DFT results

r²SCAN run on gold gallium germanide (Au8GaGe2) (space group P2/m, #10) finished: E_hull = 68 meV per atom, cohesive energy of the solid = 3.43 eV atom⁻¹, density of states at the Fermi energy = 0.32 per eV per atom, γ_band = 8.2 mJ/(mol K²), density = 14.67 g/cm3, ΔHf (incl. SOC) = 0.022 eV atom⁻¹
r²SCAN run on strontium rhodium platinum nitride (Sr2RhPtN) (space group P4/mmm, #123) finished: E_hull = 71 meV per atom, cohesive energy of the solid = 4.58 eV atom⁻¹, density of states at the Fermi energy = 0.18 per eV per atom, γ_band = 2.15 mJ/(mol K²), density = 7.59 g/cm3, ΔHf (incl. SOC) = -0.651 eV atom⁻¹
r²SCAN run on calcium manganese germanide (CaMn4Ge6) (space group I-42m, #121) finished: E_hull = 211 meV per atom, cohesive energy of the solid = 3.56 eV atom⁻¹, density of states at the Fermi energy = 0.33 per eV per atom, γ_band = 8.5 mJ/(mol K²), density = 6.01 g/cm3
r²SCAN run on Ta2BAs (space group P6_3/mmc, #194) finished: E_hull = 0.0 meV per atom, cohesive energy of the solid = 7.01 eV atom⁻¹, density of states at the Fermi energy = 0.20 per eV per atom, γ_band = 1.92 mJ/(mol K²), density = 12.64 g/cm3, ΔHf (incl. SOC) = -0.768 eV atom⁻¹
r²SCAN run on intermetallic Ni13In9 (space group C2/m, #12) finished: E_hull = 56 meV per atom, cohesive energy of the solid = 3.86 eV atom⁻¹, density of states at the Fermi energy = 0.52 per eV per atom, γ_band = 26.8 mJ/(mol K²), density = 9.35 g/cm3
r²SCAN run on intermetallic Ca2Pd5Ga2Al (space group P4/mbm, #127) finished: E_hull = 86 meV per atom, cohesive energy of the solid = 4.14 eV atom⁻¹, density of states at the Fermi energy = 0.31 per eV per atom, γ_band = 7.4 mJ/(mol K²), density = 7.42 g/cm3
r2SCAN+rVV10 run on CuGeSe3 (space group P2_1/m, #11) finished: E_hull = 87 meV per atom, cohesive energy of the solid = 3.45 eV atom⁻¹, density of states at the Fermi energy = 0.27 per eV per atom, γ_band = 3.15 mJ/(mol K²), density = 5.23 g/cm3
r²SCAN run on intermetallic Mg6PdPt2 (space group P-3m1, #164) finished: E_hull = 59 meV per atom, cohesive energy of the solid = 3.48 eV atom⁻¹, density of states at the Fermi energy = 0.34 per eV per atom, γ_band = 7.20 mJ/(mol K²), density = 6.92 g/cm3, ΔHf (incl. SOC) = -0.605 eV atom⁻¹
r2SCAN+U run on strontium iron rhodium oxide (Sr2FeRhO6) (space group R-3, #148) finished: E_hull = 0.0 meV per atom, density of states at the Fermi energy = 0.28 per eV per atom, γ_band = 6.7 mJ/(mol K²), density = 5.92 g/cm3
r2SCAN+rVV10 run on mercury chromium titanium sulfide (Hg2Cr2TiS6) (space group C2/m, #12) finished: E_hull = 126 meV per atom, cohesive energy of the solid = 3.78 eV atom⁻¹, density of states at the Fermi energy = 0.18 per eV per atom, γ_band = 4.6 mJ/(mol K²), density = 5.34 g/cm3, ΔHf (incl. SOC) = -0.838 eV atom⁻¹
r²SCAN run on radium chromium sulfide (RaCrS3) (space group P6_3/mmc, #194) finished: E_hull = 55 meV per atom, cohesive energy of the solid = 4.18 eV atom⁻¹, density of states at the Fermi energy = 0.99 per eV per atom, γ_band = 11.70 mJ/(mol K²), density = 5.39 g/cm3, ΔHf (incl. SOC) = -1.421 eV atom⁻¹
r²SCAN run on zirconium rhodium germanide (Zr2Rh5Ge) (space group Pbam, #55) finished: E_hull = 0.0 meV per atom, cohesive energy of the solid = 6.21 eV atom⁻¹, density of states at the Fermi energy = 0.45 per eV per atom, γ_band = 8.48 mJ/(mol K²), density = 10.47 g/cm3
r²SCAN run on Ir2PtZn4 (space group Cmmm) finished: E_hull = 44 meV per atom, cohesive energy of the solid = 4.02 eV atom⁻¹, density of states at the Fermi energy = 0.37 per eV per atom, γ_band = 6.16 mJ/(mol K²), density = 13.3 g/cm3, ΔHf (incl. SOC) = -0.314 eV atom⁻¹
r²SCAN run on intermetallic Sc3Bi (space group I4/mmm, #139) finished: E_hull = 85 meV per atom, cohesive energy of the solid = 4.00 eV atom⁻¹, density of states at the Fermi energy = 0.54 per eV per atom, γ_band = 5.12 mJ/(mol K²), density = 5.95 g/cm3, ΔHf (incl. SOC) = -0.381 eV atom⁻¹
r2SCAN+U run on magnesium tungsten oxide (MgW4O12) (space group P-42m, #111) finished: E_hull = 113 meV per atom, density of states at the Fermi energy = 0.13 per eV per atom, γ_band = 5.1 mJ/(mol K²), density = 7.40 g/cm3, D(EF) with spin-orbit interaction = 0.13 per eV per atom
r2SCAN+rVV10 run on nickel iron selenide (Ni2FeSe3) (space group P2_1/m, #11) finished: E_hull = 83 meV per atom, cohesive energy of the solid = 4.09 eV atom⁻¹, density of states at the Fermi energy = 0.58 per eV per atom, γ_band = 8.22 mJ/(mol K²), density = 6.33 g/cm3
r²SCAN run on dysprosium cobalt germanide (Dy3Co2Ge4) (space group C2/m, #12) finished: E_hull = 12 meV per atom, density of states at the Fermi energy = 0.46 per eV per atom, γ_band = 9.81 mJ/(mol K²), density = 8.87 g/cm3, net magnetic moment excluding 4f moments = 0.00 μB per formula unit
r2SCAN+rVV10 run on La2Ge2Te (space group R-3m, #166) finished: E_hull = 0.0 meV per atom, cohesive energy of the solid = 5.07 eV atom⁻¹, density of states at the Fermi energy = 0.41 per eV per atom, γ_band = 4.85 mJ/(mol K²), density = 6.56 g/cm3, ΔHf (incl. SOC) = -1.251 eV atom⁻¹
r2SCAN+rVV10 run on potassium cerium magnesium selenide (K3Ce3MgSe8) (space group R-3m, #166) finished: E_hull = 67 meV per atom, cohesive energy of the solid = 4.38 eV atom⁻¹, density of states at the Fermi energy = 0.94 per eV per atom, γ_band = 33.0 mJ/(mol K²), density = 4.28 g/cm3
r²SCAN run on Ca8Pd3Pt2 (space group Cmmm) finished: E_hull = 36 meV per atom, cohesive energy of the solid = 3.79 eV atom⁻¹, density of states at the Fermi energy = 0.32 per eV per atom, γ_band = 9.8 mJ/(mol K²), density = 5.04 g/cm3, ΔHf (incl. SOC) = -0.666 eV atom⁻¹
r²SCAN run on calcium palladium silicide (Ca2Pd2Si) (space group Immm, #71) finished: E_hull = 39 meV per atom, cohesive energy of the solid = 4.20 eV atom⁻¹, density of states at the Fermi energy = 0.43 per eV per atom, γ_band = 5.00 mJ/(mol K²), density = 5.15 g/cm3
r²SCAN run on potassium platinum plutonium oxide (K2Pt3PuO12) (space group R-3m, #166) finished: E_hull = 93 meV per atom, cohesive energy of the solid = 4.32 eV atom⁻¹, density of states at the Fermi energy = 0.09 per eV per atom, γ_band = 3.8 mJ/(mol K²), density = 6.82 g/cm3, ΔHf (incl. SOC) = -1.263 eV atom⁻¹
r²SCAN run on strontium palladium arsenide (Sr3Pd2As4) (space group C2/m, #12) finished: E_hull = 7 meV per atom, cohesive energy of the solid = 3.83 eV atom⁻¹, density of states at the Fermi energy = 0.43 per eV per atom, γ_band = 9.09 mJ/(mol K²), density = 5.98 g/cm3
r²SCAN run on Sc2SbSe (space group R-3m, #166) finished: E_hull = 38 meV per atom, cohesive energy of the solid = 4.74 eV atom⁻¹, density of states at the Fermi energy = 0.49 per eV per atom, γ_band = 4.64 mJ/(mol K²), density = 5.28 g/cm3, ΔHf (incl. SOC) = -1.455 eV atom⁻¹
r²SCAN run on LaMn2Si2C (space group P4/mmm, #123) finished: E_hull = 107 meV per atom, cohesive energy of the solid = 4.98 eV atom⁻¹, density of states at the Fermi energy = 0.46 per eV per atom, γ_band = 6.42 mJ/(mol K²), density = 5.80 g/cm3
r²SCAN run on intermetallic NbRu6Al5 (space group Immm, #71) finished: E_hull = 0.0 meV per atom, cohesive energy of the solid = 5.91 eV atom⁻¹, density of states at the Fermi energy = 0.65 per eV per atom, γ_band = 18.4 mJ/(mol K²), density = 8.43 g/cm3
r²SCAN run on intermetallic Sr2ScPd3Sn4 (space group P-4m2, #115) finished: E_hull = 92 meV per atom, cohesive energy of the solid = 4.00 eV atom⁻¹, density of states at the Fermi energy = 0.58 per eV per atom, γ_band = 13.8 mJ/(mol K²), density = 6.92 g/cm3, ΔHf (incl. SOC) = -0.707 eV atom⁻¹
r²SCAN run on intermetallic CaMg2Pd9 (space group P4/mmm, #123) finished: E_hull = 27 meV per atom, cohesive energy of the solid = 4.01 eV atom⁻¹, density of states at the Fermi energy = 0.86 per eV per atom, γ_band = 24.5 mJ/(mol K²), density = 9.15 g/cm3
r2SCAN+rVV10 run on bismuth indium sulfide (Bi2In3S7) (space group Cmc2_1, #36) finished: E_hull = 124 meV per atom, cohesive energy of the solid = 3.40 eV atom⁻¹, density of states at the Fermi energy = 0.29 per eV per atom, γ_band = 8.3 mJ/(mol K²), density = 5.57 g/cm3, ΔHf (incl. SOC) = -0.475 eV atom⁻¹
r²SCAN run on HfRhPdCu (space group F-43m) finished: E_hull = 91 meV per atom, cohesive energy of the solid = 5.56 eV atom⁻¹, density of states at the Fermi energy = 0.50 per eV per atom, γ_band = 4.68 mJ/(mol K²), density = 12.4 g/cm3, ΔHf (incl. SOC) = -0.617 eV atom⁻¹
r2SCAN+rVV10 run on La6Al2ON (space group Fm-3m, #225) finished: E_hull = 0.0 meV per atom, cohesive energy of the solid = 5.26 eV atom⁻¹, density of states at the Fermi energy = 0.43 per eV per atom, γ_band = 10.2 mJ/(mol K²), density = 5.92 g/cm3
r²SCAN run on ZrFeCo2 (space group R-3m) finished: E_hull = 75 meV per atom, cohesive energy of the solid = 5.15 eV atom⁻¹, density of states at the Fermi energy = 0.99 per eV per atom, γ_band = 9.32 mJ/(mol K²), density = 8.05 g/cm3